DFT results

1. orthorhombic ZrSbSe in Immm: r2SCAN+rVV10 cell volume V (12 atoms) 279.4 Å³
2. Cd2GeSe4 in I-4: HSEsol cell volume V 365.1 Å³, number of formula units Z 2, volume per atom 26.08 Å³
3. TaAl in I41/amd: mBEEF cell volume V 129.8 Å³, number of formula units Z 4
4. orthorhombic Ni<sub>3</sub>ZrHf in Cmc2<sub>1</sub>: DFT-PBEsol cell volume V 294.7 Å³, number of formula units Z 4
5. monoclinic Sr<sub>3</sub>Zr<sub>4</sub>SnAs<sub>8</sub>O<sub>32</sub> in Cm: r2SCANh cell volume V (96 atoms) 1471 Å³
6. monoclinic ScAlO<sub>3</sub> in C2/m: DFT-PBEsol cell volume V (Z = 4) 224.3 Å³
7. orthorhombic PdRbCsBr<sub>5</sub>Cl in Imm2: DFT-r2SCAN cell volume V 587.6 Å³, number of formula units Z 2
8. orthorhombic Be<sub>2</sub>Cu<sub>2</sub>O<sub>5</sub> in Pmna: DFT-r2SCAN cell volume V 333.7 Å³, number of formula units Z 4, volume per atom 9.270 Å³
9. Ti2MoGe2 in C2/m: DFT-PBEsol cell volume V (10 atoms) 157.3 Å³
10. monoclinic Ti<sub>2</sub>Nb<sub>3</sub>O<sub>19</sub>P<sub>3</sub> in P2/c: DFT-r2SCAN cell volume V (54 atoms) 623.2 Å³
11. rhombohedral ZrAg<sub>2</sub>Cl<sub>6</sub> in R-3: rVV10 cell volume V (hexagonal axes, Z = 3) 668.5 Å³
12. orthorhombic Co<sub>6</sub>WTa in Pmm2: MACE-MPA-0 (machine-learned potential) cell volume V (8 atoms) 95.63 Å³
13. tetragonal PtThLi in P4/nmm: DFT-r2SCAN cell volume V (Z = 2) 131.6 Å³
14. tetragonal GaHg<sub>2</sub>LiTe<sub>4</sub> in I-42m: PET-MAD-S 1.6 (machine-learned potential) cell volume V 523.2 Å³, number of formula units Z 2
15. tetragonal Zn<sub>4</sub>BaO<sub>5</sub> in I4/mcm: DFT-r2SCAN cell volume V (40 atoms) 614.4 Å³
16. monoclinic SnCu<sub>2</sub>Se<sub>2</sub>S in Cc: DFT-r2SCAN cell volume V 530.9 Å³, number of atoms in the cell 24
17. triclinic PtTe<sub>5</sub> in P-1: DFT-PBEsol cell volume V 169.1 Å³, number of formula units Z 1, volume per atom 28.18 Å³
18. cubic PuScF<sub>6</sub> in Fm-3m: DFT-r2SCAN cell volume V (32 atoms) 641.3 Å³, volume per atom 20.04 Å³
19. monoclinic UAgS<sub>3</sub> in C2/m: DFT-r2SCAN cell volume V 496.8 Å³, number of formula units Z 4
20. cubic RuNa<sub>2</sub>Br<sub>6</sub> in Fm-3m: SevenNet-l3i5 (machine-learned potential) cell volume V (Z = 4) 1078 Å³
21. NbMoAg2Al4 in P-4m2: DFT-r2SCAN cell volume V 128.0 Å³, number of formula units Z 1
22. monoclinic Pb<sub>2</sub>KCl<sub>5</sub> in P2<sub>1</sub>/c: optB86b-vdW (remark: it relaxed far from the starting structure) cell volume V 867.5 Å³, number of atoms in the cell 32, volume per atom 27.11 Å³
23. hexagonal Mo<sub>6</sub>As<sub>5</sub>P in P-62m: DFT-r2SCAN cell volume V 190.3 Å³, number of atoms in the cell 12
24. rhombohedral Hg<sub>2</sub>Cd<sub>5</sub>S<sub>7</sub> in R3m: DFT-PBEsol cell volume V (hexagonal axes, Z = 3) 1051 Å³